DFT results

formula & symmetry & method & cell volume (8 atoms) [Å³] \\
\hline
SnSi$_7$ & Pm & PET-OMat-S (machine-learned potential) & 176.5 \\